La3Pa2UN6 (C2/m) | hybrid DFT (HSE06) | theoretical E_gap 0.0 eV
ZnCdSn2P3Sb (P1) | hybrid DFT (HSE06) | volume per atom 26 Å3/atom
MgCd2As2 (P-3m1) | hybrid DFT (HSE06) (remark: doubtful: it includes the strain energy of another functional's geometry) | heat of formation -0.3 eV/atom
SrHfTiIr2 (I-4m2) | DFT (r2SCAN) | perceptual lightness L* 73 | CIELAB a* 2 | colour coordinate b* 1 | chroma (C*ab) 2
C10H8CdN6Se2 (P2_1/c) | r²SCAN+rVV10 | electron occupation of the 1s subshell per hydrogen atom 0.7 | occupied H 1s band center relative to the valence band maximum -6.36 eV | electron occupation of the 4p subshell per selenium atom 4.3 | occupied Se 4p band center relative to the valence band maximum -1.55 eV
In6Te5S (Cm) | PBEsol+D3(BJ) | volume per atom 32 Å3/atom
HfMnGe (P-62m) | DFT (r2SCAN) | maximum local moment m_max 3.35 μ_B | magnetisation μ0M 0.66 T | Fermi-level spin polarization magnitude 2 % | E(lowest non-FM order) − E(FM) 84 meV per magnetic atom
Ag3BiS3 (P21/c), S vacancy, site 4e at 0.44 0.66 0.6 | r²SCAN with HSE06 band edges (remark: further charges may be stable) | ZPL energy for hole capture by the -2 charge state 1.38 eV | reorganization energy for hole capture by the q = -2 defect 0.38 eV | ⟨ħω⟩ (h⁺ capture, initial q = -2) 13 meV | Huang–Rhys factor (lower bound) for hole capture in the -2 charge state 29.2 | classical barrier for nonradiative hole capture in charge state -2 0.66 eV | luminescence band maximum for radiative capture of a hole by the defect with charge -2 1.00 eV
amorphous Co75Hf14B11 alloy | DFT (r2SCAN) (remark: a learned potential made the glass) | mass density (ρ) 10.1 g/cc
Hg3Po2Br2 (I2_13) | r²SCAN+rVV10 | electron occupation of the 5d subshell per mercury atom 9.9 | occupied Hg 5d band center relative to the valence band maximum -5.91 eV | electron occupation of the 6p subshell per polonium atom 4.4 | occupied Po 6p band center relative to the valence band maximum -1.72 eV | electron occupation of the 4p subshell per bromine atom 5.7 | occupied Br 4p band center relative to the valence band maximum -1.34 eV
V4Cr5 (I4/mmm), (1 1 0) face, 6.1 Å thick | r²SCAN+rVV10 | specific surface energy 3.5 J/m²
La6TcO12 (R-3) | DFT (r2SCAN) | heat of formation -3.3 eV/atom